First-principles data

## ordered In0.75Al0.25N (space group Cm, No. 8)
HSE06 results
⟨d⟩ from the In site to its 3 NNs: 2.195 Å